We ran r2SCAN on AuAgCu$_{2}$ (space group P4/mmm, no. 123) and found that its ⟨q$_{Bader}$⟩(Cu) is 0.25 e, its ⟨q$_{Bader}$⟩(Ag) is 0.01 e and its ⟨q$_{Bader}$⟩(Au) is -0.50 e.

When In$_{3}$GdO$_{6}$ (space group C2, no. 5) is calculated with r2SCAN, the heat of formation is -2.3 eV per atom.

We ran HSE06 on a hydrogen interstitial (H$_{i}$) in Mo$_{4}$La$_{3}$O$_{16}$F (space group P$\bar{1}$, no. 2) and found that its charge-state transition level (0/+) referenced to the VBM is 3.70 eV, its charge-state transition level (0/+) under the CBM is 1.39 eV, its charge-state transition level (−/0) referenced to the VBM is 4.76 eV and its charge-state transition level (−/0) under the CBM is 0.33 eV.

We ran r2SCAN on In$_{4}$CuSbS$_{8}$ (space group R3m, no. 160) and found that its volume-normalized absorption cross section of a small nanosphere in water (400–700 nm) is 5.6 μm²/μm³ and its volume-normalized absorption cross section of a small nanosphere in water (700–1350 nm) is 0.48 μm²/μm³.

We ran r2SCAN on the (010) surface of Ca2AlSi (space group Amm2) (15.5 Å film) and found that its E$_{surf}$ is 1.0 J/m2.

We ran r2SCAN on a random solid solution of Ca$_{0.65}$Sr$_{0.35}$WO$_{4}$ (space group I4$_{1}$/a, no. 88) and found that its avg. NN spacing (Sr–O) is 2.56 Å and its avg. NN spacing (Ca–O) is 2.48 Å.

When InCuNiTi (space group F$\bar{4}$3m, no. 216) is calculated with r2SCAN (remark: metallic, and in good metals electrons carry most of the heat), the ratio of bulk to shear moduli (K/G) is 2.87, the longitudinal wave speed c$_{L}$ is 5.17 km s⁻¹, the shear-wave speed c$_{s}$ is 2.52 km s⁻¹, the average sound speed v$_{avg}$ is 2.83 km s⁻¹, the Debye temperature is 347 K and the amorphous limit of the lattice thermal conductivity is 0.96 W/(m·K).

We ran r2SCAN on TiHf$_{2}$N (space group Immm, no. 71) and found that its electron-phonon coupling strength is 0.32, its percentage of the electron-phonon coupling constant λ from the three lowest branches is 33 %, its superconducting T$_{c}$ is 0.00 K, its superconducting critical temperature T$_{c}$ (anisotropic calculation) is 0.00 K, its electronic specific heat coefficient γ including electron-phonon enhancement is 5.6 mJ/(K² mol of formula units) and its electronic density of states N(E$_{F}$) for both spin directions is 0.45 per eV per atom.

We ran r2SCAN+rVV10 on monolayer HfSe2 on NbS2 and found that its ideal work of separation (unrelaxed) is 0.272 J/m2, its vertical distance between the monolayer and the surface is 3.30 Å, its work function Φ of the contact is 6.29 eV and its vacuum level (VL) shift due to the added sheet is -0.368 eV.

We ran PBEsol on ordered Cs$_{0.5}$K$_{1.5}$ZnSe$_{2}$ (space group Cm, no. 8) and found that its conduction-band effective mass is 0.24 m_e.

When Cr$_{3}$Cu$_{3}$Li$_{4}$Sb$_{2}$O$_{16}$ (space group Cm, no. 8) is calculated with r2SCAN+U, the DOS(E$_{F}$) is 0.10 per eV per atom.

When InO (space group I4/mmm) is calculated with r2SCAN, the compression modulus is 96 GPa.

We ran r2SCAN on Al$_{9}$Rh$_{2}$Ba (space group P6/mmm, no. 191) and found that its electric field gradient V$_{zz}$ at Ba is -1.47 ×10²¹ V/m², its quadrupole asymmetry parameter for barium is 0.00, its absolute value of eQV_zz/h at the barium nucleus is 8.39 MHz, its highest Ba NQR frequency is 4.19 MHz, its electric field gradient V$_{zz}$ at Rh is -3.88 ×10²¹ V/m² and its quadrupole asymmetry parameter for rhodium is 0.00.

When PaSrK$_{2}$S$_{4}$ (space group P2/m, no. 10) is calculated with r2SCAN+rVV10, the mean atomic volume is 28 Å^3/atom.

When Pd6AuBi (space group Fm-3m) is calculated with r2SCAN, the mean Bader basin volume V$_{Bader}$ of Pd is 15.8 Å^3, the mean Bader basin volume V$_{Bader}$ of Au is 17.9 Å^3 and the mean Bader basin volume V$_{Bader}$ of Bi is 17.8 Å^3.

When Pt$_{4}$PdSb (space group P$\bar{1}$, no. 2) is calculated with r2SCAN, the Pd-4d N(E$_{F}$) per eV per Pd atom is 0.68, the Pt-5d N(E$_{F}$) per eV per Pt atom is 0.70, the Sb-5s N(E$_{F}$) per eV per Sb atom is 0.16 and the Sb-5p N(E$_{F}$) per eV per Sb atom is 0.26.

When Sn on Ga's site in Sr2GaSiP (space group P21/m) (in the growth that favours it most) is calculated with r2SCAN+rVV10 with HSE06 band edges (remark: further charges may be stable), the defect formation energy at mid-gap is 0.80 eV.

When Na$_{4}$SiSe$_{4}$ (space group Pnma, no. 62) is calculated with r2SCAN+rVV10, the shortest Si–Se bond length is 2.27 Å and the shortest Na–Se bond length is 2.84 Å.

When Ag$_{4}$SbTe$_{2}$ (space group C2, no. 5) is calculated with r2SCAN+rVV10, the Ag-4d N(E$_{F}$) per eV per Ag atom is 0.062, the Sb-5s N(E$_{F}$) per eV per Sb atom is 0.018, the Sb-5p N(E$_{F}$) per eV per Sb atom is 0.48, the Te-5s N(E$_{F}$) per eV per Te atom is 0.008 and the Te-5p N(E$_{F}$) per eV per Te atom is 0.49.

We ran MGGAC on MoNb$_{2}$O$_{8}$ (space group Cmm2, no. 35) and found that its conduction-band effective mass is 1.59 m_e.

We ran r2SCAN on cubic antiperovskite Sr$_{3}$GeO and found that its density is 4.548 g/cm³, its mean nearest-neighbour (NN) spacing is 2.731 Å, its cell length a is 5.044 Å and its average Sr-site bond length (2 nearest neighbors) is 2.522 Å.

When YMg14Si (space group Amm2) is calculated with r2SCAN, the mean atomic volume is 22 Å^3/atom.

When Sc5HfCo6 (space group Cmmm) is calculated with r2SCAN, the magnetization is 0.12 T and the degree of spin polarisation at the Fermi energy is 33 %.

We ran HSE06 + spin-orbit coupling on AuSb$_{2}$S$_{2}$ (space group P2$_{1}$/m, no. 11) and found that its intrinsic electrical conductivity in the most conductive direction divided by the relaxation time at 300 K is 330 ×10¹⁸ per Ω m s, its intrinsic electrical conductivity in the most conductive direction divided by the relaxation time at 600 K is 330 ×10¹⁸ per Ω m s, its intrinsic electrical conductivity in the most conductive direction divided by the relaxation time at 900 K is 330 ×10¹⁸ per Ω m s, its σ/τ (no doping, second principal direction, T = 300 K) is 61 ×10¹⁸ per Ω m s, its σ/τ (no doping, second principal direction, T = 600 K) is 61 ×10¹⁸ per Ω m s and its σ/τ (no doping, second principal direction, T = 900 K) is 61 ×10¹⁸ per Ω m s.